DFT results

Within DFT (r2SCAN), Sr$_{2}$O(SO$_{4}$) [C2/m, #12] is found to have a unit-cell volume of 492.8 Å³, a number of formula units Z of 4 and a volume per atom of 15.40 Å³.